Calculated properties

Task: estimate the r2SCAN result for trigonal LiYS₂ [#156].
Answer: magnetization M 0.00 Bohr magnetons per atom

Task: estimate the r2SCAN+rVV10 result for rhombohedral RbBr₃ [#166].
Answer: atomic volume 33.3 A^3/atom

Q: What does PBEsol give for LiLu4AlSe8 [F-43m] (+1.2% biaxial strain in the (110) plane)?
A: The orientationally averaged effective hole mass (harmonic average) is 0.383 m_e, the total energy per atom referenced to zero strain is 1.984 meV/atom and the half-trace of the in-plane stress tensor (compression negative) is 1.066 GPa.

Q: What does PBEsol give for tetragonal HfZrTiN₃ [#107]?
A: The E_form is -1.87 eV atom⁻¹.

Task: estimate the r2SCAN result for tetragonal ordered In₀.₂₅Ga₀.₇₅As [#121].
Answer: atomic volume 24.1 A^3/atom

Task: estimate the r2SCAN+U+rVV10 result for orthorhombic CrWCl₆ [#51].
Answer: volumetric mass density 3.83 g/cm3 and energy above the convex hull of competing phases 47 meV/atom

Task: estimate the r2SCAN result for monoclinic Ba₂P₂Se₆ [#14].
Answer: E_form -1.21 eV atom⁻¹

Q: What does r2SCAN+rVV10 give for orthorhombic Rb₂(N₃)(OCN) [#42]?
A: The atomic volume is 17.8 A^3/atom.

Task: estimate the a learned potential, harmonic, on a structure that the potential relaxed and DFT didn't result for orthorhombic CsLi₂Cl₃ [#44] (element: Cs).
Answer: wavenumber of the lowest-lying q = 0 optical phonon computed with an ML potential (negative for an unstable mode) 59 cm^-1, ML-potential frequency of the top Gamma-point phonon excluding the LO shift 396 cm^-1, lowest phonon frequency at cell-doubling wavevectors from a machine-learning potential (negative if imaginary) 22 cm^-1, wavenumber of the largest imaginary mode from a machine-learned force field (written as negative, 0 if absent) 0 cm^-1, phonon ω_max (MLIP) 440 cm^-1 and MLIP-predicted mean phonon wavenumber 186 cm^-1

Task: estimate the HSE06 result for TlGaO2 [I-42d].
Answer: calculated min. direct gap 3.49 eV

Task: estimate the r2SCAN result for cubic LiTiPdIn [#216].
Answer: ion-clamped dielectric constant 23.75, lowest optical phonon frequency at Γ 168 cm^-1 and highest zone-centre phonon wavenumber with the longitudinal-optical (LO) correction 399 cm^-1

Task: estimate the PBEsol result for Nb2WCN2 [P-6m2].
Answer: product of resistivity and electron mean free path in the ab plane 17.21 10⁻¹⁶ Ω m², ρ × λ parallel to the c axis 140.6 10⁻¹⁶ Ω m², Hill-averaged Poisson ratio 0.246, polycrystalline longitudinal elastic wave velocity v_l 7.587 km s⁻¹, isotropic aggregate V_S 4.401 km s⁻¹ and Debye temperature (elastic) 661.5 K

Q: What does HSE06@PBE give for orthorhombic CdZn₂HgSe₂Te₂ [#35]?
A: The calculated band gap is 0.91 eV.

Task: estimate the r2SCAN result for tetragonal ZrFe₂P₂ [#139].
Answer: atomic volume 12.6 A^3/atom

Task: estimate the r2SCAN result for hexagonal OsB₃ [#187].
Answer: shear elastic modulus 207 GPa and Young's modulus 513 GPa

Q: What does r2SCAN+rVV10 give for tetragonal LiAlF₄ [#82] (remark: without LO-TO splitting)?
A: The maximum zone-center phonon frequency (no LO-TO splitting) is 793 cm^-1.